First-principles data

Calculations on CoGaLaN [P4/nmm, No. 129] with r2SCAN meta-GGA yield a plasma energy of 2.91 eV, a √⟨v_F²⟩ of 3.75 ×10⁵ m/s, a λ × ρ_0 of 23.2 ×10⁻¹⁶ Ω m², a minimum plasma energy ħω_p of 1.94 eV, a largest principal plasma frequency of 3.29 eV and a ρλ along the most favorable axis of 18.7 ×10⁻¹⁶ Ω m². Calculations on CaPd4Si12 [Im-3, No. 204] with r2SCAN meta-GGA yield a plasma energy of 3.85 eV, a √⟨v_F²⟩ of 4.55 ×10⁵ m/s and a λ × ρ_0 of 16.1 ×10⁻¹⁶ Ω m². Calculations on AlMn2Ti [P4/mmm, No. 123] with r2SCAN meta-GGA yield a plasma energy of 3.00 eV, a √⟨v_F²⟩ of 3.64 ×10⁵ m/s, a λ × ρ_0 of 20.1 ×10⁻¹⁶ Ω m², a minimum plasma energy ħω_p of 0.20 eV, a largest principal plasma frequency of 3.67 eV and a ρλ along the most favorable axis of 13.4 ×10⁻¹⁶ Ω m². Calculations on CaRh2Sc [P4/mmm, No. 123] with r2SCAN meta-GGA yield a plasma energy of 5.82 eV, a √⟨v_F²⟩ of 8.33 ×10⁵ m/s, a λ × ρ_0 of 12.5 ×10⁻¹⁶ Ω m², a minimum plasma energy ħω_p of 5.57 eV, a largest principal plasma frequency of 5.95 eV and a ρλ along the most favorable axis of 11.8 ×10⁻¹⁶ Ω m². With r2SCAN meta-GGA, we obtain for NiPTa4 [P4/mcc, No. 124] a plasma energy of 3.15 eV, a √⟨v_F²⟩ of 3.02 ×10⁵ m/s, a λ × ρ_0 of 15.9 ×10⁻¹⁶ Ω m², a minimum plasma energy ħω_p of 2.62 eV, a largest principal plasma frequency of 4.00 eV and a ρλ along the most favorable axis of 10.0 ×10⁻¹⁶ Ω m². Calculations on Ca4Ga2In [R-3m, No. 166] with r2SCAN meta-GGA yield a plasma energy of 2.93 eV, a √⟨v_F²⟩ of 4.94 ×10⁵ m/s, a λ × ρ_0 of 29.0 ×10⁻¹⁶ Ω m², a minimum plasma energy ħω_p of 2.60 eV, a largest principal plasma frequency of 3.08 eV and a ρλ along the most favorable axis of 26.4 ×10⁻¹⁶ Ω m². With r2SCAN meta-GGA, we obtain for GaTi2Zr [P2/m, No. 10] a plasma energy of 2.35 eV, a √⟨v_F²⟩ of 2.19 ×10⁵ m/s, a λ × ρ_0 of 21.4 ×10⁻¹⁶ Ω m², a minimum plasma energy ħω_p of 1.61 eV, a largest principal plasma frequency of 3.23 eV and a ρλ along the most favorable axis of 12.9 ×10⁻¹⁶ Ω m². Calculations on Ca2Ag3Au4 [Fmmm] with r2SCAN meta-GGA yield a plasma energy of 4.66 eV, a √⟨v_F²⟩ of 7.26 ×10⁵ m/s, a λ × ρ_0 of 17.6 ×10⁻¹⁶ Ω m², a minimum plasma energy ħω_p of 4.43 eV, a largest principal plasma frequency of 4.93 eV and a ρλ along the most favorable axis of 16.1 ×10⁻¹⁶ Ω m². Calculations on Y2Ni3Ge [R-3m] with r2SCAN meta-GGA yield a plasma energy of 4.32 eV, a √⟨v_F²⟩ of 4.53 ×10⁵ m/s, a λ × ρ_0 of 12.5 ×10⁻¹⁶ Ω m², a minimum plasma energy ħω_p of 3.79 eV, a largest principal plasma frequency of 5.21 eV and a ρλ along the most favorable axis of 9.47 ×10⁻¹⁶ Ω m². With r2SCAN meta-GGA, we obtain for GdGe2Pt2 [P4/nmm, No. 129] a plasma energy of 3.95 eV, a √⟨v_F²⟩ of 4.69 ×10⁵ m/s, a λ × ρ_0 of 16.0 ×10⁻¹⁶ Ω m², a minimum plasma energy ħω_p of 2.78 eV, a largest principal plasma frequency of 4.42 eV and a ρλ along the most favorable axis of 13.1 ×10⁻¹⁶ Ω m². With r2SCAN meta-GGA, we obtain for Rh4Sc4Y5 [I4/m, No. 87] a plasma energy of 1.85 eV, a √⟨v_F²⟩ of 1.76 ×10⁵ m/s, a λ × ρ_0 of 28.0 ×10⁻¹⁶ Ω m², a minimum plasma energy ħω_p of 1.61 eV, a largest principal plasma frequency of 2.26 eV and a ρλ along the most favorable axis of 19.8 ×10⁻¹⁶ Ω m². Calculations on Mn2Ta [Fd-3m, No. 227] with r2SCAN meta-GGA yield a plasma energy of 2.41 eV, a √⟨v_F²⟩ of 1.90 ×10⁵ m/s and a λ × ρ_0 of 16.7 ×10⁻¹⁶ Ω m². With r2SCAN meta-GGA, we obtain for perovskite PbRuO3 [Pnma] a plasma energy of 2.79 eV, a √⟨v_F²⟩ of 3.77 ×10⁵ m/s, a λ × ρ_0 of 25.1 ×10⁻¹⁶ Ω m², a minimum plasma energy ħω_p of 2.62 eV, a largest principal plasma frequency of 2.95 eV and a ρλ along the most favorable axis of 24.0 ×10⁻¹⁶ Ω m². Calculations on Ca3Ni4Y3 [Amm2, No. 38] with r2SCAN meta-GGA yield a plasma energy of 2.24 eV, a √⟨v_F²⟩ of 2.39 ×10⁵ m/s, a λ × ρ_0 of 27.5 ×10⁻¹⁶ Ω m², a minimum plasma energy ħω_p of 2.03 eV, a largest principal plasma frequency of 2.51 eV and a ρλ along the most favorable axis of 25.3 ×10⁻¹⁶ Ω m². Calculations on Ag6AuMg [P4/mmm, No. 123] with r2SCAN meta-GGA yield a plasma energy of 7.47 eV, a √⟨v_F²⟩ of 11.8 ×10⁵ m/s, a λ × ρ_0 of 10.7 ×10⁻¹⁶ Ω m², a minimum plasma energy ħω_p of 7.12 eV, a largest principal plasma frequency of 7.63 eV and a ρλ along the most favorable axis of 10.2 ×10⁻¹⁶ Ω m². With r2SCAN meta-GGA, we obtain for Mg16IrAl12 [R3m] a plasma energy of 3.25 eV, a √⟨v_F²⟩ of 4.91 ×10⁵ m/s, a λ × ρ_0 of 25.1 ×10⁻¹⁶ Ω m², a minimum plasma energy ħω_p of 3.10 eV, a largest principal plasma frequency of 3.32 eV and a ρλ along the most favorable axis of 24.9 ×10⁻¹⁶ Ω m². Calculations on GaTaZr [Fmmm, No. 69] with r2SCAN meta-GGA yield a plasma energy of 3.21 eV, a √⟨v_F²⟩ of 4.12 ×10⁵ m/s, a λ × ρ_0 of 21.1 ×10⁻¹⁶ Ω m², a minimum plasma energy ħω_p of 2.83 eV, a largest principal plasma frequency of 3.73 eV and a ρλ along the most favorable axis of 15.9 ×10⁻¹⁶ Ω m². With r2SCAN meta-GGA, we obtain for Pt5WZn4 [P4/mmm, No. 123] a plasma energy of 5.66 eV, a √⟨v_F²⟩ of 8.12 ×10⁵ m/s, a λ × ρ_0 of 13.2 ×10⁻¹⁶ Ω m², a minimum plasma energy ħω_p of 4.83 eV, a largest principal plasma frequency of 6.03 eV and a ρλ along the most favorable axis of 11.7 ×10⁻¹⁶ Ω m². With r2SCAN meta-GGA, we obtain for AuCuZn6 [P-1, No. 2] a plasma energy of 7.18 eV, a √⟨v_F²⟩ of 11.2 ×10⁵ m/s, a λ × ρ_0 of 11.2 ×10⁻¹⁶ Ω m², a minimum plasma energy ħω_p of 7.15 eV, a largest principal plasma frequency of 7.23 eV and a ρλ along the most favorable axis of 10.9 ×10⁻¹⁶ Ω m². Calculations on antiperovskite Ca3NSn with r2SCAN meta-GGA yield a plasma energy of 3.05 eV, a √⟨v_F²⟩ of 3.72 ×10⁵ m/s, a λ × ρ_0 of 21.3 ×10⁻¹⁶ Ω m² and a degree of spin polarization of the current of -26 %. Calculations on Fe2TiGe [P4/mmm] with r2SCAN meta-GGA yield a plasma energy of 4.38 eV, a √⟨v_F²⟩ of 4.60 ×10⁵ m/s, a λ × ρ_0 of 12.9 ×10⁻¹⁶ Ω m², a minimum plasma energy ħω_p of 4.00 eV, a largest principal plasma frequency of 5.07 eV and a ρλ along the most favorable axis of 10.2 ×10⁻¹⁶ Ω m². Calculations on YbPd2Ge2 [I4/mmm] with r2SCAN meta-GGA yield a plasma energy of 4.50 eV, a √⟨v_F²⟩ of 4.15 ×10⁵ m/s, a λ × ρ_0 of 11.1 ×10⁻¹⁶ Ω m², a minimum plasma energy ħω_p of 4.45 eV, a largest principal plasma frequency of 4.59 eV and a ρλ along the most favorable axis of 10.9 ×10⁻¹⁶ Ω m². With r2SCAN meta-GGA, we obtain for La3Ni8Sc [R3m, No. 160] a plasma energy of 2.72 eV, a √⟨v_F²⟩ of 3.00 ×10⁵ m/s, a λ × ρ_0 of 21.0 ×10⁻¹⁶ Ω m², a minimum plasma energy ħω_p of 2.46 eV, a largest principal plasma frequency of 2.84 eV and a ρλ along the most favorable axis of 19.5 ×10⁻¹⁶ Ω m². With r2SCAN meta-GGA, we obtain for BaNi3Ga2 [C2/m] a plasma energy of 3.46 eV, a √⟨v_F²⟩ of 4.02 ×10⁵ m/s, a λ × ρ_0 of 17.3 ×10⁻¹⁶ Ω m², a minimum plasma energy ħω_p of 1.77 eV, a largest principal plasma frequency of 4.17 eV and a ρλ along the most favorable axis of 12.2 ×10⁻¹⁶ Ω m². Calculations on AgPdSn [P4/nmm, No. 129] with r2SCAN meta-GGA yield a plasma energy of 6.88 eV, a √⟨v_F²⟩ of 9.78 ×10⁵ m/s, a λ × ρ_0 of 10.6 ×10⁻¹⁶ Ω m², a minimum plasma energy ħω_p of 6.24 eV, a largest principal plasma frequency of 7.18 eV and a ρλ along the most favorable axis of 9.83 ×10⁻¹⁶ Ω m². Calculations on ordered BaGa0.5Al3.5 [P-4m2, No. 115] with r2SCAN meta-GGA yield a plasma energy of 3.56 eV, a √⟨v_F²⟩ of 7.18 ×10⁵ m/s, a λ × ρ_0 of 30.0 ×10⁻¹⁶ Ω m², a minimum plasma energy ħω_p of 1.92 eV, a largest principal plasma frequency of 4.14 eV and a ρλ along the most favorable axis of 22.8 ×10⁻¹⁶ Ω m². With r2SCAN meta-GGA, we obtain for YbNiIn2 [Cmcm] a plasma energy of 3.84 eV, a √⟨v_F²⟩ of 3.76 ×10⁵ m/s, a λ × ρ_0 of 13.5 ×10⁻¹⁶ Ω m², a minimum plasma energy ħω_p of 3.57 eV, a largest principal plasma frequency of 3.99 eV and a ρλ along the most favorable axis of 12.4 ×10⁻¹⁶ Ω m². Calculations on YScP2 [P4/mmm] with r2SCAN meta-GGA yield a plasma energy of 1.91 eV, a √⟨v_F²⟩ of 5.75 ×10⁵ m/s, a λ × ρ_0 of 80.8 ×10⁻¹⁶ Ω m², a minimum plasma energy ħω_p of 1.79 eV, a largest principal plasma frequency of 2.13 eV and a ρλ along the most favorable axis of 67.1 ×10⁻¹⁶ Ω m². With r2SCAN meta-GGA, we obtain for Pt4Cu3Zn [I4/mmm] a plasma energy of 5.65 eV, a √⟨v_F²⟩ of 6.83 ×10⁵ m/s, a λ × ρ_0 of 11.5 ×10⁻¹⁶ Ω m², a minimum plasma energy ħω_p of 5.34 eV, a largest principal plasma frequency of 5.79 eV and a ρλ along the most favorable axis of 10.5 ×10⁻¹⁶ Ω m². Calculations on rhombohedral Po with r²SCAN+rVV10 yield a plasma energy of 11.00 eV, a √⟨v_F²⟩ of 17.4 ×10⁵ m/s, a λ × ρ_0 of 7.09 ×10⁻¹⁶ Ω m², a minimum plasma energy ħω_p of 10.93 eV, a largest principal plasma frequency of 11.04 eV and a ρλ along the most favorable axis of 7.04 ×10⁻¹⁶ Ω m². With r2SCAN meta-GGA, we obtain for O2Sc4Si3Y2 [I4/mmm, No. 139] a plasma energy of 2.07 eV, a √⟨v_F²⟩ of 2.58 ×10⁵ m/s, a λ × ρ_0 of 32.6 ×10⁻¹⁶ Ω m², a minimum plasma energy ħω_p of 1.24 eV, a largest principal plasma frequency of 2.38 eV and a ρλ along the most favorable axis of 24.8 ×10⁻¹⁶ Ω m². Calculations on PrNi2 [Fd-3m] with r2SCAN meta-GGA yield a plasma energy of 3.37 eV, a √⟨v_F²⟩ of 4.15 ×10⁵ m/s and a λ × ρ_0 of 18.7 ×10⁻¹⁶ Ω m².